Mg3Nb6O11 [P-3m1], holes; r²SCAN with spin–orbit coupling (remark: The undoped crystal's own electrons and holes change the coefficient by 10 μV/K or more up to 10¹⁹ per cm³ at 600 K and up to 10²⁰ at 900 K, and the second set's often at heavier doping and lower temperature too. Those values, of which some even have their sign reversed, hang on the gap, and on giving electrons and holes the same relaxation time. r2SCAN usually makes a gap too narrow. HSE06 gives these bands a gap of 1.20 eV); thermopower at 600 K for a doping level of 1e+18 cm⁻³ -27 μV K⁻¹; thermopower at 600 K for a doping level of 1e+19 cm⁻³ 363 μV K⁻¹; thermopower at 600 K for a doping level of 1e+20 cm⁻³ 336 μV K⁻¹; thermopower at 600 K for a doping level of 1e+21 cm⁻³ 164 μV K⁻¹
Ge4Se3S [P63mc]; r²SCAN+rVV10; theoretical density 5.02 g/cc; energy relative to competing phases 9 meV atom⁻¹; cohesion energy 3.68 eV per atom
Mn4Se3S2 [C2/m]; DFT-r2SCAN; compression modulus 58 GPa
Cs2PdI6 [I4/mmm]; DFT-HSE06; calculated minimum direct energy gap 1.29 eV; bandgap calculated with spin–orbit coupling (SOC) 0.78 eV; calculated lowest direct energy gap with spin–orbit effects 1.18 eV
ordered IrIn0.5Ga0.5 [P4/mmm], 193Ir nuclear gamma resonance (NGR) spectrum; DFT-r2SCAN; isomeric shift of iridium referred to Ir metal -1.22 mm/s
BaCo2(P2O7)2 [P-1]; r²SCAN+U; B/G 1.56; P-wave velocity V_P 5.43 km s⁻¹; S-wave velocity V_S 3.19 km s⁻¹; average speed of sound 3.53 km s⁻¹; Debye temperature T_D 444 K; κ_L,min 1.2 W m⁻¹ K⁻¹
ordered Cs0.5Na0.5HgF4 [P-1]; DFT-r2SCAN; unsigned on-site spin magnetic moment (Hg, w/ SOC) 0.32 μB; unsigned on-site spin magnetic moment (F, w/ SOC) 0.16 μB
KHg2PdF8 [P-1]; r²SCAN shifted to the HSE06 gap; refractive index extrapolated to infinite wavelength 1.69; ε_∞ 2.87; refractive index at 589 nm 1.73; long-wavelength Δn 0.147; birefringence at a wavelength of 589 nm 0.155; Abbe number V_d 25
Na3Sr [Immm]; DFT-r2SCAN; cell volume per atom 43.2 A^3/atom
CrWO4 [P21/c]; r²SCAN+U; cell volume per atom 10.7 A^3/atom
PuNb2O8 [C2/m]; r²SCAN+U; unsigned on-site spin magnetic moment (Pu, w/ SOC) 1.56 μB; net spin magnetic moment including spin–orbit interaction 1.90 μB per formula unit
TaW2Mo [P4mm]; DFT-r2SCAN; E_f -0.11 eV per atom